DFT results

r2SCAN with HSE06 band edges predicts that Li on Sr's site in Sr2B5O9(OH)·H2O (P1) (site 1a at 0.0 0.81 0.48, in the growth that favours it most) (remark: further charges may be stable) has a formation energy with Fermi level at valence band top (charge 0) of 1.43 eV and a formation energy with Fermi level at valence band top (charge -1) of 3.68 eV.
r²SCAN predicts that LaY7O12 (C2/c) (remark: without LO-TO splitting) has a highest zone-center phonon of 588 cm⁻¹.
r²SCAN gives Ni2Pt6B (Fm-3m) a sizes of spin moments (with spin-orbit coupling, Ni) of 1.26 μB.
r2SCAN+rVV10 predicts that BaAgS2 (P4/mmm) has a unscreened plasma energy of free electrons of 3.97 eV, a least unscreened plasma energy over polarisations of 0.37 eV, a lowest plasmon of 2.48 eV, an interband onset of 0.46 eV, a width of clear window above plasmon of 0.00 eV and a plasmonic quality −ε1/ε2 at 633 nm of 0.42.
r2SCAN+rVV10 with HSE06 band edges predicts that Pn-3m Cu2O(110) on I-42d CuInSe2(110) has a valence offset (film less substrate) of -0.255 eV and a conduction offset (film less substrate) of 0.955 eV.
r2SCAN+U predicts that Li2Zn6FeGaO8(CO3)2 (Pc) has a bulk modulus of 108 GPa.
r²SCAN gives AuNO3 (Cmcm) a volume of 15.9 Å³ per atom.
r²SCAN gives BaLa2Ni9 (R-3m) an electrons per atom (filled shells, Ni 3d) of 8.9 and a band centre from the Fermi level (filled shells, Ni 3d) of -1.82 eV.
HSE06 with spin–orbit coupling gives holes in Sr2CdWO6 (P21/c) a Seebeck coefficient at 900 K (doping 1e+18 per cm³) of 842 μV/K, a Seebeck coefficient at 900 K (doping 1e+19 per cm³) of 643 μV/K, a Seebeck coefficient at 900 K (doping 1e+20 per cm³) of 445 μV/K and a Seebeck coefficient at 900 K (doping 1e+21 per cm³) of 249 μV/K.
r²SCAN predicts that Ba2CaAg6 (P6/mmm) (remark: metallic, and in good metals electrons carry most of the heat) has a bulk over shear modulus of 2.47, a longitudinal sound speed of 3.05 km/s, a transverse sound speed of 1.56 km/s, a mean sound speed of 1.75 km/s, a Debye temperature of 172 K and a minimum lattice thermal conductivity of 0.38 W/(m K).
r²SCAN gives NbVWMo3 (P21/m) a formation energy of -0.07 eV per atom.
HSE predicts that PaOAt2 (R3m) has a sizes of the largest moments within atomic spheres (Pa) of 0.67 μB.
r²SCAN gives rhombohedral B4C (R-3m) an electron Frohlich coupling of 0.148, an electron polaron binding of 18 meV, a hole Frohlich coupling of 0.135 and a hole polaron binding of 16 meV.
r²SCAN predicts that Ba3SrGe2S8 (Pm) has a volume of 27.5 Å³ per atom.
r²SCAN predicts that Pd6Ga (R-3) has a density of states within about 0.2 eV of the Fermi level of 0.847 states/eV per atom.
r2SCAN+rVV10 predicts that amorphous Al67Y33 oxynitride with 28% N (remark: a learned potential made the glass) has a density of 3.898 g/cm³, a Young's modulus of 135.710 GPa, a mean coordination of the cations of 4.846, a mean bond length of 2.042 Å and a formation energy of -2.840 eV/atom.